Hg2CdMgS4 (space group I-42m) | PET-OMAD-S (machine-learned potential) | conventional cell volume 390.3 Å³ | number of atoms in the cell 16
NiCoMn6 (space group P-6m2) | PBEsol | conventional cell volume 81.78 Å³ | number of atoms in the cell 8 | volume per atom 10.22 Å³
KHSO3 (space group P-1) | PBEsol | conventional cell volume 161.3 Å³ | number of atoms in the cell 12
AlCdMg6 (space group P4/mmm) | SevenNet-l3i5 (machine-learned potential) | conventional cell volume 171.8 Å³ | number of atoms in the cell 8 | volume per atom 21.47 Å³
PdNiZn2 (space group Pmmm) | optB86b-vdW | conventional cell volume 51.88 Å³ | number of atoms in the cell 4 | volume per atom 12.97 Å³
AuAgY2Te (space group P-6m2) | HISS | conventional cell volume 133.7 Å³ | number of formula units Z 1
Mg2PbCl6 (space group P-31m) | LDA | conventional cell volume 212.4 Å³ | number of atoms in the cell 9
Bi2Ni2CoS2 (space group I212121) | r2SCAN+rVV10 | conventional cell volume (Z = 4) 499.8 Å³
SnSiSe3 (space group P21/c) | r2SCAN+rVV10 | conventional cell volume (20 atoms) 550.8 Å³
Cs3RbSc4S8 (space group R3m) | r2SCAN+rVV10 | conventional cell volume (hexagonal axes) 1210 Å³ | number of formula units Z 3
FeB2 (space group Pmmn) | LDA | conventional cell volume (Z = 2) 44.27 Å³
Y2Ca3Sb4 (space group Cc) | r2SCAN | conventional cell volume (36 atoms) 1083 Å³
AuCs5As2 (space group R-3m) | r2SCAN | conventional cell volume (hexagonal axes) 968.5 Å³ | number of atoms in the cell 24
Al4Sb3As (space group Pm-3m) | PBEsol | conventional cell volume 175.1 Å³ | number of formula units Z 1
rhombohedral Fe7Th2 | r2SCAN | conventional cell volume (hexagonal axes) 863.5 Å³ | number of atoms in the cell 54
CsN2H6Se (space group Cmcm) | r2SCAN+rVV10 | conventional cell volume (Z = 4) 496.4 Å³
CrPbO3 (space group Fd-3m) | r2SCAN | conventional cell volume 994.4 Å³ | number of atoms in the cell 80
NiO (space group P42/mnm) | rigid-ion Morse (force field) | conventional cell volume 99.00 Å³ | number of formula units Z 4
Ag2Li3 (space group P4/mmm) | PBEsol | conventional cell volume 156.8 Å³ | number of formula units Z 2
CSi4 (space group R-3m) | RPBE | conventional cell volume (hexagonal axes, Z = 6) 498.2 Å³ | volume per atom 16.61 Å³
Ta5Co (space group Cmmm) | r2SCAN+rVV10 | conventional cell volume (Z = 2) 200.1 Å³
TaNbW2 (space group P4/mmm) | PET-OMAD-S (machine-learned potential) | conventional cell volume 66.10 Å³ | number of atoms in the cell 4
ZnSrGe2O6 (space group R-3) | HSE06 | conventional cell volume (hexagonal axes, Z = 3) 396.2 Å³
GaInPAs (space group R3m) | LDA | conventional cell volume (hexagonal axes) 282.7 Å³ | number of atoms in the cell 12
Hg2MgTe3 (space group Cc) | r2SCAN+rVV10 | conventional cell volume (Z = 4) 823.4 Å³
MgZnBa2 (space group Imm2) | PET-OMat-S (machine-learned potential) | conventional cell volume 292.7 Å³ | number of formula units Z 2
AlCuCl4 (space group P2/m) | PBE+D3(BJ) | conventional cell volume 124.8 Å³ | number of atoms in the cell 6
HfO2 (space group Pca21) | SevenNet-l3i5 (machine-learned potential) | conventional cell volume (12 atoms) 135.3 Å³
Zn6Ga11Al3Ge6N26 (space group P3) | r2SCAN | conventional cell volume 587.1 Å³ | number of formula units Z 1 | volume per atom 11.29 Å³
Pd3PtGe2Si2 (space group P4mm) | PBEsol | conventional cell volume 118.0 Å³ | number of formula units Z 1 | volume per atom 14.75 Å³
MnP-type PdGe (space group Pnma) | MACE-MPA-0 (machine-learned potential) | conventional cell volume 131.8 Å³ | number of formula units Z 4
Heusler Ni2LiGe (space group Fm-3m) | r2SCAN | conventional cell volume 177.1 Å³ | number of formula units Z 4 | volume per atom 11.07 Å³